Computed values

Task: estimate the r²SCAN+rVV10 result for orthorhombic SrAlSb in #62.
Answer: Fermi-level density of states 0.081 per eV per atom

Task: estimate the r2SCAN result for orthorhombic La₂CuN in #63.
Answer: Fermi-level density of states 0.67 per eV per atom